MACE-MPA-0+D3(BJ) (machine-learned potential) gives Pt₂SnTiS₇Te (Cm, #8) a unit cell volume of 500.2 Å³ and a number of formula units Z of 2.
HSE06 gives Li₉NSe₃ (Pm-3m, #221) a unit cell volume of 183.1 Å³ and a number of formula units Z of 1.
SevenNet-l3i5 (machine-learned potential) predicts that CdMgTe₂ (Pmn2₁, #31) has a unit cell volume of 283.9 Å³ and a number of formula units Z of 2.
PBEsol predicts that V₃Te (Pm-3n, #223) has a unit-cell volume of 114.0 Å³ and a number of atoms in the cell of 8.
PET-MAD-S 1.6 (machine-learned potential) predicts that Sn₂CuAuPd (P3m1, #156) has a conventional cell volume (Z = 1) of 94.62 Å³.
r²SCAN gives WLuSr₂O₆ (C2/m, #12) a cell volume V (20 atoms) of 271.7 Å³.
AM05 gives Ag3CuS2 (I41/amd) a unit-cell volume of 837.6 Å³, a number of formula units Z of 8 and a volume per atom of 17.45 Å³.
r²SCAN predicts that AgInSe2 (R3m) has a cell volume (hexagonal axes, Z = 3) of 339.8 Å³ and a volume per atom of 28.32 Å³.
r²SCAN gives PdSrO₃ (C2/m, #12) a volume of the conventional unit cell of 271.6 Å³ and a number of formula units Z of 4.
PET-OMAD-S (machine-learned potential) predicts that InLaS₂ (R-3m, #166) has a cell volume (hexagonal axes, 12 atoms) of 325.5 Å³ and a volume per atom of 27.12 Å³.
MACE-MPA-0 (machine-learned potential) predicts that ordered Pb₂MgSe₂Te₀.₅S₀.₅ (Amm2, #38) has a unit cell volume (24 atoms) of 677.8 Å³.
r2SCAN+rVV10 gives LiInSe2 (Pna21) a unit cell volume of 415.7 Å³ and a number of atoms in the cell of 16.
PBEsol gives NiTa₄ (I4/m, #87) a volume of the unit cell (10 atoms) of 163.7 Å³.
r²SCAN gives Bi₂Ag₂O₂SeS (P4mm, #99) a cell volume (8 atoms) of 147.8 Å³.
r²SCAN predicts that CaGeTe₂ (R-3m, #166) has a unit-cell volume (hexagonal axes, 12 atoms) of 359.3 Å³.
rev-vdW-DF2 predicts that LiI (P6₃/mmc, #194) has a unit-cell volume (4 atoms) of 105.2 Å³ and a volume per atom of 26.29 Å³.